formula, symmetry, case, theory, remark, net magnetic moment [μB per atom]
CsCuCoS2(100) surface, I-4m2, 3.8 Å film, r2SCAN meta-GGA, doubtful, 0.35
BaCoO2, P3121, -, r²SCAN+U, -, 0.00
Ir2CoSi, Cmcm, -, r2SCAN meta-GGA, -, 0.58
Zr3Ti2Mn3, P6/mmm, -, r2SCAN meta-GGA, -, 0.11
La12AlSi5, Immm, -, r2SCAN meta-GGA, -, 0.00
NaNi2O4, P2/m, -, r²SCAN+U, the magnetic order is undecided, 0.14
Ca3Y4S8, C2/m, -, r2SCAN meta-GGA, -, 0.00
RuGaAl, Fdd2, -, r2SCAN meta-GGA, -, 0.00
Zr2Fe8SiGe3, Amm2, spins ferromagnetic, DFT (PBEsol), -, 0.50
tetracobalt nitride, Pm-3m, -1% uniaxial strain along [111], r2SCAN meta-GGA, -, 1.35
La12Sb3AsO28, C2/m, -, r²SCANh, -, 0.00
ZrFeIr, Imma, -, r2SCAN meta-GGA, -, 0.00
Tl3CrPu2Se6, C2/m, -, r²SCAN+rVV10, -, 1.08
AuSn5As4, I4/mmm, -, r2SCAN meta-GGA, -, 0.00
Cu2Ge2Te3, R-3m, -, r2SCAN meta-GGA, -, 0.00
TaFe4Ni15, P4/mmm, -, r2SCAN meta-GGA, -, 0.00